formula & symmetry & system & method & remark & result \\
\hline
Cd0.875Mg0.125Se0.0625Te0.9375/CdTe on CdTe(001) & - & - & HSE06 + spin-orbit coupling & - & electron barrier from Cd$_{0.875}$Mg$_{0.125}$Se$_{0.0625}$Te$_{0.9375}$ into CdTe -0.022 eV; hole barrier from Cd$_{0.875}$Mg$_{0.125}$Se$_{0.0625}$Te$_{0.9375}$ into CdTe -0.089 eV; calculated band gap of Cd$_{0.875}$Mg$_{0.125}$Se$_{0.0625}$Te$_{0.9375}$ 1.377 eV; calculated band gap of CdTe 1.266 eV \\
GdTl$_3$Br$_6$ & C2 & - & r2SCAN+rVV10 & - & Gd spin moment magnitude (with SOC) 6.95 μ_B; total spin moment (SOC included) 6.98 μB per formula unit \\
amorphous Ga$_{29}$Ge$_{13}$Se$_{58}$ & - & - & r2SCAN with HSE06's shift & a learned potential made the glass & index of refraction (n) for 1550 nm light 2.648 \\
BaSr3Li3AgAs4 & Cm & - & r²SCAN & - & compression modulus 45 GPa \\
Ir$_4$RhY$_2$B$_4$ & Fmmm & - & r²SCAN & metallic, and in good metals electrons carry most of the heat & ratio of bulk to shear moduli (K/G) 1.89; P-wave velocity V$_P$ 5.59 km/s; transverse acoustic velocity 3.12 km/s; average speed of sound 3.47 km/s; Θ$_D$ 432 K; minimum lattice contribution to the thermal conductivity 1.1 W m-1 K-1 \\
MgO & Fm-3m & B at the Mg position & r2SCAN with HSE06 band edges & - & zero-phonon line for hole capture in charge state 0 5.52 eV; Franck-Condon shift d$_{FC}$ for capture of a hole by a center of charge 0 1.93 eV; PL peak position for radiative hole capture by the 0 charge state 3.59 eV; free-to-bound emission linewidth at 300 K (hole capture in charge state 0) 0.98 eV \\
BaZnSe$_2$O$_6$ & P2$_1$/c & - & r²SCAN & - & d$_{NN}$(Se–O) 1.67 angstrom; d$_{NN}$(Zn–O) 1.93 angstrom; d$_{NN}$(Ba–O) 2.69 angstrom \\
Al$_4$Pt$_3$Sr$_2$Ge & P-4m2 & - & r²SCAN & - & ħω_p 4.67 eV; RMS Fermi velocity 5.82 ×10⁵ m/s; ρλ 14.1 ×10⁻¹⁶ Ω m²; smallest principal plasma frequency 2.08 eV; plasma frequency along the direction where it is highest 5.53 eV; best-axis ρλ 10.2 ×10⁻¹⁶ Ω m² \\
Rh2HfAl & Fm-3m & - & r²SCAN & - & Im ε$_{inter}$ at ħω = 0.5 eV 7.5; Im ε$_{inter}$ at ħω = 0.75 eV 7.5; Im ε$_{inter}$ at ħω = 1 eV 12; Im ε$_{inter}$ at ħω = 1.25 eV 21; Im ε$_{inter}$ at ħω = 1.5 eV 16; Im ε$_{inter}$ at ħω = 2 eV 16 \\
GaPSeS$_3$ & P1 & F at the Se position & r2SCAN with HSE06 band edges & - & emission linewidth at 300 K for electron capture by the 0 charge state 0.55 eV \\
InAgLaAl & F-43m & - & PET-OMAD-S (machine-learned potential) & - & volume 22.7 Å3/atom \\
Si$_2$H$_2$Cl$_4$ & P2$_1$/c & +1.5% [001] uniaxial strain & RS-DDH & - & calculated minimum direct band gap 7.480 eV \\
RbKTeO3 & P-3 & - & r²SCAN & - & formation energy per atom -1.63 eV atom⁻¹ \\
Sr5Bi2Te2S6 & P-3m1 & - & r2SCAN+rVV10 & - & volume 28.9 Å3/atom \\
Ir$_4$Cr$_3$V & I4/mmm & - & r²SCAN & - & number of electrons in occupied 3d states per V atom 3.8; occupied V 3d band center relative to the Fermi level -2.47 eV; number of electrons in occupied 3d states per Cr atom 5.0; occupied Cr 3d band center relative to the Fermi level -2.08 eV; number of electrons in occupied 5d states per Ir atom 7.9; occupied Ir 5d band center relative to the Fermi level -3.33 eV \\
PtEuSb & Pnma & - & r²SCAN & - & elastic stiffness C44 52.8 GPa; elastic stiffness C55 47.4 GPa; elastic stiffness C66 38.2 GPa \\
RuScSb$_2$ & P4/nmm & - & r²SCAN & - & Im ε$_{inter}$ at ħω = 3 eV 13; Im ε$_{inter}$ at ħω = 5 eV 8.2 \\
CaK$_6$I$_8$ & Fm-3m & - & r2SCAN+rVV10 & - & volume 44.9 Å3/atom \\
CaSiTeO$_6$ & P-6c2 & +4.5% [0001] uniaxial strain & HLE16 & - & mean high-frequency relative permittivity 2.989; isotropically averaged refractive index n(λ → ∞) 1.729; birefringence (n$_e$ − n$_o$) -0.175 \\
Al$_5$NiRh$_6$ & Cmmm & (010)-oriented surface, 12.6 Å thick film & PBEsol & - & surface formation energy 2.25 J m⁻² \\
SnTiScN & P-3m1 & - & HSE12+SOC & - & volume 15.4 Å3/atom \\
WFeLiO$_4$Cl & P2$_1$/m & - & r2SCAN+U & - & Néel point 32 K; T$_{MF}$ 80 K; paramagnetic Curie temperature θ$_p$ -82 K; width of the magnon spectrum 11 meV; maximum magnon propagation speed 7.5 km/s; smallest spin wave velocity 0.30 km/s \\
Os$_2$KO$_6$ & Fd-3m & - & rev-vdW-DF2 & - & formation energy per atom -1.31 eV atom⁻¹ \\
CuGe$_{12}$Si$_{16}$P$_3$ & P1 & - & r²SCAN & - & volume 20.7 Å3/atom \\